Computed values

CeAu2Sn in Fm-3m; r²SCAN; formation energy: -0.7 eV/atom
silica in P-42_1m, #113, start: r²SCAN; GW (G0W0@r2SCAN); calculated band gap: 9.8 eV [expt.: SiO2 (hexagonal, P3121): band gap = 8.9 eV (direct)]
WMoSSe3 in Pmn2_1, #31, ultrathin sheet, 2 layers; PET-OMat-S+D3(BJ) (machine-learned potential); cleavage energy: 0.6 J/m2
K2SnAs2 in Ibam, #72; Slack's formula on r2SCAN+rVV10's elastic constants; lattice thermal conductivity at 300 K by Slack's formula: 0.4 W/(m K)